Simulation summary

## TlClO3 in R3m
DFT (r2SCAN) results
largest linear electro-optic coefficient: 10.3 pm/V
maximum n³r: 59.9 pm/V
largest n³r divided by the dielectric constant along the field: 3.70 pm/V